MgPd5Ga2 (I4/mmm, No. 139) was studied in PBEsol, where its density of states within about 0.2 eV of the Fermi energy equals 0.346 states/eV per atom, its Voigt–Reuss–Hill shear modulus equals 53.95 GPa, its E_Hill equals 145.0 GPa, its C11 equals 216.8 GPa, its C12 equals 110.8 GPa and its C13 equals 137.6 GPa.
Gd2Pt5Si2 (P4/mmm) was studied in TM, where its density of states within about 0.2 eV of the Fermi energy equals 0.384 states/eV per atom, its spin polarization around the Fermi energy equals -4.60 % and its maximum local spin moment equals 6.785 Bohr magnetons.
CsHgZnSe2 (Cmme, No. 67) was studied in r2SCAN+D4, where its density of states within about 0.2 eV of the Fermi energy equals 0.630 states/eV per atom.
dhcp palladium was studied in r2SCAN, where its density of states within about 0.2 eV of the Fermi energy equals 2.153 states/eV per atom and its ⟨vF⟩ equals 2.367 10⁵ m/s.
CrZrTaC3 (Imm2) was studied in r2SCAN, where its density of states within about 0.2 eV of the Fermi energy equals 0.264 states/eV per atom, its spin polarization around the Fermi energy equals 40.39 % and its maximum local spin moment equals 2.397 Bohr magnetons.
Within LDA, Ca3ZnO (Pm-3m) (+1% biaxial strain in the (110) plane) is found to have a density of states within about 0.2 eV of the Fermi energy of 0.737 states/eV per atom, an elastic strain energy of 1.348 meV/atom and a ⟨σ∥⟩ (tension positive) of 1.128 GPa.
B1 gallium monophosphide was studied in WC+SOC, where its density of states within about 0.2 eV of the Fermi energy equals 0.535 states/eV per atom and its ⟨vF⟩ equals 8.271 10⁵ m/s.
Within BEEF-vdW, SnGe2 (P-3m1) (+1% biaxial strain in the (0001) plane, other dimensions held) is found to have a density of states within about 0.2 eV of the Fermi energy of 0.083 states/eV per atom, an elastic strain energy of 1.691 meV/atom and a ⟨σ∥⟩ (tension positive) of 1.062 GPa.
The (100) surface of MnAl (Pmma) (14.9 Å film) was studied in PBEsol, where its density of states within about 0.2 eV of the Fermi energy equals 0.712 states/eV per atom, its spin polarization around the Fermi energy equals -37.55 % and its maximum local spin moment equals 2.751 Bohr magnetons.
VMoN2 (P-3m1, No. 164) was studied in LAK, where its density of states within about 0.2 eV of the Fermi energy equals 0.506 states/eV per atom and its ⟨vF⟩ equals 4.660 10⁵ m/s.
The (100) surface of TaNbIn (I4mm) (3.5 Å film) was studied in N12, where its density of states within about 0.2 eV of the Fermi energy equals 1.592 states/eV per atom.
A (100) film of LaPdGe2Si (about 11 Å thick (on the ordered crystal's own axes), with Pr for the outermost La) was studied in PBEsol (remark: doubtful), where its density of states within about 0.2 eV of the Fermi energy equals 0.938 states/eV per atom and its spin polarization around the Fermi energy equals 55.72 %.